Within r²SCAN+rVV10, the neutral point defect v_{Zn} in InZn2AgTe4 in I-42m, No. 121 (Zn-rich chemical potentials) is found to have an energy of formation with atoms fixed at their unrelaxed positions of 2.41 eV and a variation of the total magnetic moment of 0.0 μ_B.
SnAgLi2 in F-43m, No. 216 was studied in r²SCAN, where its Drude plasma energy ħΩ_p equals 6.66 eV, its Fermi-surface rms average of vF equals 10.7 ×10⁵ m/s and its ρλ equals 12.1 ×10⁻¹⁶ Ω m².
Au2Pd7La3 in R-3m, No. 166 was studied in r²SCAN, where its calculated VBM–CBM gap equals 0.00 eV.
Co2Zr5 in C2/c, No. 15 was studied in r²SCAN, where its real part of the dielectric function at 633 nm equals 1.0 and its imaginary part of the relative permittivity at 633 nm equals 26.
Within r²SCAN, InNbSb in Fddd, No. 70 is found to have a worst-axis ρ0λ of 60.8 ×10⁻¹⁶ Ω m².
Within r²SCAN, YTeO4F in C2/m, No. 12 is found to have a mh* (6° from c) of 7.9 mₑ, a hole effective mass along b of 17 mₑ and an effective mass of holes at 6° to the bc-plane normal of 24 mₑ.
In2O3 in C2/m, No. 12 (biaxially strained by -1.5% in the (001) plane) was studied in PBEsol, where its calculated smallest direct gap equals 0.743 eV. Experiment gives unstrained In2O3 (cubic, Ia-3) a band gap of 2.8 eV.
Ga2As2H2ICl in Pm was studied in r²SCAN, where its calculated Kane energy at the minimum direct band gap equals 1.39 eV.
ilmenite-type ZnGeO3 in R-3 was studied in r²SCAN+U, scaled to measurement, where its photoluminescence (PL) emission energy of divalent manganese from r2SCAN with a Hubbard U correction equals 1.87 eV.
Pd6Y2B in Fm-3m, No. 225 was studied in r²SCAN, where its density of electronic states at εF equals 1.07 per eV per atom.
CdHgTe2 in Pna2_1, No. 33 was studied in HSE06+D3, where its formation enthalpy equals -0.32 eV per atom.
Sm3NaGeS7 in P6_3, No. 173 (for T = 300 K) was studied in r²SCAN, where its phonon frequency at which cumulative κ_lat reaches 50% of the total equals 38 1/cm and its phonon frequency at which cumulative κ_lat reaches 90% of the total equals 87 1/cm.
ZrSrO3 in Imma, No. 74 was studied in r²SCAN, where its Fröhlich α (electrons) equals 2.55, its polaron binding energy E_pol (electron) equals 190 meV, its electron polaron mass equals 1.2 mₑ and its mean longitudinal optical phonon energy equals 72 meV.
CaN2F2 in C2/m, No. 12 was studied in r²SCAN+rVV10 (remark: elastically unstable), where its single-crystal elastic constant C44 equals -1.0 GPa, its single-crystal elastic constant C55 equals 3.9 GPa, its single-crystal elastic constant C66 equals 20.7 GPa, its single-crystal elastic constant C15 equals -3.4 GPa, its single-crystal elastic constant C25 equals 3.0 GPa and its single-crystal elastic constant C35 equals 0.0 GPa.
Within PBEsol, Mg5S3SeTe in Imm2, No. 44 (at 2 GPa) (remark: without LO-TO splitting) is found to have a highest-frequency Γ mode without LO–TO splitting of 382 1/cm.
InGdTeO6 in P312, No. 149 was studied in HSE06, where its calculated lowest direct bandgap equals 4.73 eV and its calculated fundamental gap including spin–orbit effects equals 4.55 eV.
Within r²SCAN, FeAu2InO6 in C2/c is found to have a critical temperature for antiferromagnetic order of 154 K and a lowest spin-wave speed c_min of 7.9 km s⁻¹.
Within r²SCAN, Be2GeSiAs4 in I-4 is found to have a root-mean-square displacement of arsenic along the c axis at 298 K of 0.078 Å and a 298 K rms displacement ⟨u_⊥c²⟩^(1/2) of arsenic atoms of 0.077 Å.
Within r²SCAN, Ca3MgB8O16 in P21 is found to have a formation enthalpy of -2.87 eV per atom.
Within r²SCAN+rVV10 shifted to the HSE06 gap, C18H6F10 in P-1, No. 2 is found to have an index of refraction at 589 nm for light polarized 44° from the c-axis of 1.47, a refractive index for 589 nm light polarised at an angle of 35° to the b-axis of 1.87 and a refractive index for 589 nm light polarised at an angle of 55° to the b-axis of 4.21.
PaLaPbO2 in I4mm, No. 107 was studied in r²SCAN, where its density of electronic states at εF equals 0.72 per eV per atom.
Within r²SCAN, the AuAgBa4O6(100) surface in Cmcm, No. 63 (O termination above O and 2 Ba) is found to have a specific surface energy of 0.58 J m⁻².
Within r²SCAN, CuZnHgBSe4 in I-4 (+1% uniaxial strain along [100]) is found to have a calculated smallest direct gap of 0.472 eV.
Within r²SCAN, W3VNb4 in Pmmm, No. 47 is found to have a formation enthalpy of -0.02 eV per atom.